Computed values

Q: What does r2SCAN+DMFT at 600 K with J = 1.1 eV and a fixed double counting give for Ga4Co2Mn (space group P4/mmm, no. 123) (j: 1.1, double counting: fixed, bands: r2scan, kelvin: 600)?
A: The change in resistivity ρ on lowering the assumed scattering rate from Γ to Γ/10 is 16 %, the paramagnetic-state power factor at 600 K from dynamical mean-field theory is 0.9 μW/(cm K²) and the paramagnetic-state electron thermal conductivity at 600 K from dynamical mean-field theory is 13.0 W/(m K).